{"compound": "monoclinic B2Te2O9", "space_group": "P2/c, no. 13", "method": "HSE06", "volume of the conventional unit cell (Z = 2) [Å³]": 369.2}
{"compound": "monoclinic Fe2SbS3", "space_group": "Pm, no. 6", "method": "r2SCAN", "volume of the unit cell [Å³]": 96.00, "number of formula units Z": 1, "volume per atom [Å³]": 16.00}
{"compound": "cubic rubidium lithium aluminum hydride (Rb2LiAlH6)", "space_group": "Fm-3m, no. 225", "method": "LDA", "unit cell volume [Å³]": 484.0, "number of formula units Z": 4}
{"compound": "orthorhombic MgZnSeTe", "space_group": "Pmm2, no. 25", "method": "LDA", "unit cell volume [Å³]": 108.8, "number of atoms in the cell": 4}
{"compound": "trigonal CsGa(SO4)2", "space_group": "P-3, no. 147", "method": "r²SCAN+rVV10", "cell volume [Å³]": 173.3, "number of atoms in the cell": 12, "volume per atom [Å³]": 14.44}
{"compound": "tetragonal In3P2As", "space_group": "I-4m2, no. 119", "method": "GFN1-xTB (tight binding)", "unit cell volume [Å³]": 324.6, "number of formula units Z": 2}
{"compound": "tetragonal Mg2GeSiP4", "space_group": "I-4, no. 82", "method": "LDA", "unit cell volume [Å³]": 334.7, "number of formula units Z": 2}
{"compound": "rhombohedral Cd-Zr-Bi compound CdZrBi2", "space_group": "R-3m, no. 166", "method": "PET-OMat-S (machine-learned potential)", "conventional cell volume (hexagonal axes) [Å³]": 344.3, "number of atoms in the cell": 12}
{"compound": "tetragonal Sr-Rh-Pb compound Sr3Rh4Pb4", "space_group": "I4/mmm, no. 139", "method": "PBE", "volume of the unit cell [Å³]": 577.9, "number of atoms in the cell": 22, "volume per atom [Å³]": 26.27}
{"compound": "rhombohedral scandium gallium oxide (ScGaO3)", "space_group": "R-3c, no. 167", "method": "SevenNet-l3i5 (machine-learned potential)", "unit cell volume (hexagonal axes) [Å³]": 317.8, "number of atoms in the cell": 30}
{"compound": "clinopyroxene calcium magnesium metasilicate", "method": "revTPSS", "unit cell volume [Å³]": 443.6, "number of atoms in the cell": 40}
{"compound": "monoclinic yttrium silver selenide (YAgSe2)", "space_group": "C2/m, no. 12", "method": "HSE06", "unit-cell volume (16 atoms) [Å³]": 422.3}